| Crystal | Symmetry | Functional | Result |
|---|---|---|---|
| tetragonal AgScF4 | P4/mmm | rev-vdW-DF2 | unit cell volume (6 atoms) 77.50 Å³ |
| chalcopyrite CaGeN2 | - | r2SCAN+rVV10 | unit cell volume 207.8 Å³; number of formula units Z 4 |
| monoclinic TiCe3O8 | C2/m | MACE-MPA-0+D3(BJ) (machine-learned potential) | unit cell volume 296.2 Å³; number of atoms in the cell 24 |
| tetragonal GdOF (gadolinium oxide fluoride) | P4/nmm | LDA+U | unit cell volume (Z = 2) 70.27 Å³; volume per atom 11.71 Å³ |
| FrCs2I3Cl6 | C2/m | r²SCAN | unit cell volume (24 atoms) 881.6 Å³ |
| Au5BO4 | P2/c | r²SCAN | unit cell volume 569.6 Å³; number of atoms in the cell 40 |
| L21 SnMnCo2 | - | r²SCAN | unit cell volume (16 atoms) 210.7 Å³ |
| tetragonal NiCr8 | I4/mmm | PET-OMat-S (machine-learned potential) | unit cell volume (18 atoms) 207.3 Å³ |
| tetragonal FeSr3O4F | I4/mcm | PBE+U | unit cell volume 545.0 Å³; number of formula units Z 4; volume per atom 15.14 Å³ |
| monoclinic Mo5O14Cl2 | Cm | r2SCAN+rVV10 | unit cell volume 614.9 Å³; number of formula units Z 2 |
| orthorhombic Fe4ZrSc2Ge4 | Immm | r²SCAN | unit cell volume (22 atoms) 346.5 Å³; volume per atom 15.75 Å³ |
| trigonal SnGe5C2 | P3m1 | GFN1-xTB (tight binding) | unit cell volume 160.8 Å³; number of atoms in the cell 8 |
| tetragonal SrSe3 | P-421m | PET-OMat-S (machine-learned potential) | unit cell volume 213.3 Å³; number of atoms in the cell 8 |
| cubic Be2Li2O3 | I213 | HSE | unit cell volume 256.8 Å³; number of atoms in the cell 28 |
| cubic Sn2Rh | Fm-3m | rSCAN | unit cell volume (Z = 4) 256.3 Å³ |
| CsCl-type RuTi | - | GGA-PBE | unit cell volume (2 atoms) 29.40 Å³ |
| tetragonal Cu2CaSr3Sb2 | P-4m2 | GGA-PBEsol | unit cell volume (8 atoms) 222.7 Å³ |
| orthorhombic Sr3IBr5 | Cmmm | r2SCAN+rVV10 | unit cell volume (36 atoms) 1435 Å³ |
| rhombohedral ZnS (zinc monosulfide) | R3m | PET-MAD-S 1.6 (machine-learned potential) | unit cell volume (hexagonal axes, Z = 12) 470.2 Å³ |
| monoclinic Ir2CoHfSi4 | Pm | PET-OMat-S (machine-learned potential) | unit cell volume 117.0 Å³; number of formula units Z 1; volume per atom 14.63 Å³ |
| tetragonal Ag4BaTeSe2 | P4/mmm | r2SCAN+rVV10 | unit cell volume (8 atoms) 195.1 Å³ |
| orthorhombic CrWGe2Si2 | Amm2 | GGA-PBE | unit cell volume 166.4 Å³; number of atoms in the cell 12; volume per atom 13.87 Å³ |
| tetragonal SnZn4Ba2Si3 | P-4m2 | r²SCAN | unit cell volume 217.3 Å³; number of formula units Z 1; volume per atom 21.73 Å³ |
| monoclinic KBSe2 | C2/c | r2SCAN+rVV10 | unit cell volume 393.8 Å³; number of formula units Z 4; volume per atom 24.61 Å³ |